DFT results

r²SCAN+rVV10 gives monoclinic ErHo2K3Se6 (space group C2/m, monoclinic) an electron effective mass along the a axis of 0.45 mₑ, an electron mass parallel to the b-axis of 0.45 mₑ and an electron effective mass perpendicular to the ab plane of 0.71 mₑ.